Simulation summary

Within r2SCAN+U, CeMn2Ge4O12 (P4/nbm) is found to have a magnetic moment per atom of 0.00 μ_B/atom. Within r²SCAN, BaAlRhO4 (P-1) is found to have a magnetic moment per atom of 0.00 μ_B/atom. Within optB86b-vdW, Mn5Pb (Cmmm) is found to have a magnetic moment per atom of 0.54 μ_B/atom. Within r2SCAN+rVV10, BiInO4 (Cmmm) is found to have a magnetic moment per atom of 0.00 μ_B/atom. Ti4Ni2C (Fd-3m) was studied in r²SCAN, where its magnetic moment per atom equals 0.00 μ_B/atom. zinc tin arsenide (R3m) was studied in r2SCAN+rVV10, where its magnetic moment per atom equals 0.00 μ_B/atom. aluminum iodate (P6_3) was studied in r²SCAN, where its magnetic moment per atom equals 0.00 μ_B/atom. PdAg3 (I4/mmm) was studied in r²SCAN, where its magnetic moment per atom equals 0.00 μ_B/atom. Within rVV10, U2CuAuSn2 (P-3m1) (superlattice period 2 + 2) is found to have a magnetic moment per atom of 0.92 μ_B/atom. Na6WNiAs4 (I222) was studied in r2SCAN+rVV10, where its magnetic moment per atom equals 0.00 μ_B/atom. Sr2SiS4 (Fddd) was studied in r2SCAN+rVV10, where its magnetic moment per atom equals 0.00 μ_B/atom. Within r²SCAN, Sr2YBiO6 (Pn-3) is found to have a magnetic moment per atom of 0.00 μ_B/atom.